First-principles data

Compound; Space group; System; Functional; E_vac − E_VBM [eV]
Cu2HgSiSe4; I-42m; (001) surface; r²SCAN; 4.95
ordered Mg0.4Zn0.6S0.8Te0.2 (11-20); R3m; 5.9 Å film; r²SCAN; 5.98
O12Y4Zr3 (01-2); P-1; terminated by 3 O, with O beneath, from the bulk band edges; HSE; 7.39
B12BeC2 (10-14); R-3m; terminated by a half layer of Be, with 3 B beneath, from the bulk band edges; HSE; 5.66